r2SCAN predicts that LaMnSbO [P4/nmm] has a vibrational entropy (50 K) of 16.0 J/(mol K), a vibrational entropy (100 K) of 47.2 J/(mol K), a vibrational entropy (200 K) of 97.6 J/(mol K), a vibrational entropy (298 K) of 133.2 J/(mol K), a vibrational entropy (600 K) of 199.6 J/(mol K) and a vibrational entropy (1000 K) of 250.0 J/(mol K).

r2SCAN predicts that TlZrF5 [P21/c] has a vibrational entropy (50 K) of 38.5 J/(mol K), a vibrational entropy (100 K) of 81.9 J/(mol K), a vibrational entropy (200 K) of 156.1 J/(mol K), a vibrational entropy (298 K) of 212.1 J/(mol K), a vibrational entropy (600 K) of 324.8 J/(mol K) and a vibrational entropy (1000 K) of 411.6 J/(mol K).

r2SCAN predicts that Ca2MgSn [P4/mmm] has an energy above hull of 109 meV/atom, a cohesive energy of 2.75 eV/atom, a states at Fermi level of 0.30 per eV per atom, an unenhanced Sommerfeld coefficient of 2.80 mJ/(mol K²), a density of 3.27 g/cm³ and a formation energy with spin-orbit coupling of -0.471 eV/atom.

PBEsol+DMFT predicts that RhAu4 [Immm] has an electronic heat capacity coefficient γ of 12.160 mJ/(mol K²).